Calculations on Mg$_2$Pt$_2$Sn (P3m1) with r2SCAN yield an a* − b* of -1.
With PBEsol, we obtain for MgPd2Sn2 (P-3m1) (wavelength: 633, thickness: 10) an a* − b* of -6.